Simulation summary

PBEsol predicts that RuCoSi2 (P4/mmm) (on the lattice of RuCoAl2) has an average nearest-neighbor distance ⟨dNN⟩ of 2.496 Å and a mean bond length between the Si site and its 14 nearest neighbours of 2.686 Å.
r2SCAN+rVV10 predicts that TlPd2Se3 (R-3m) has a mass per unit volume of 7.77 g/cm^3, a decomposition energy ΔEd (compound minus competing phases) of 11 meV/atom and a cohesive energy per atom of 3.66 eV/atom.
LAK predicts that Mg₄Ag₃AuSb₄ (P4̄3m, no. 215) has a N(E) within ~0.4 eV of EF of 0.107 states/eV per atom.
PBEsol predicts that scheelite-type KTcO₄ has a bulk modulus B0 of 22 GPa.
r2SCAN gives Na₅LuW₄O₁₆ (C2/m, no. 12) an εs of 6.5.
PBEsol+DMFT at 600 K with a fixed double counting predicts that Ti₂FeRh (Fm3̄m, no. 225) (double counting: fixed, kelvin: 600) has a magnetic-ion share of the DMFT DOS at the gap edge where that share is smaller (0 if gapless or if a wide band sets the gap) of 0.0 %.
HSE06 gives RbGeBrF₃ (Cm, no. 8) a calculated band gap of 4.11 eV.
r2SCAN+rVV10 predicts that K2Cd3Te4 (P42/mcm) has a mass per unit volume of 4.97 g/cm^3, a decomposition energy ΔEd (compound minus competing phases) of 37 meV/atom and a cohesive energy per atom of 2.53 eV/atom. In the lab, K2Cd3Te4 (orthorhombic) shows a density of 4.93 g/cm³ (193 K, X-ray density).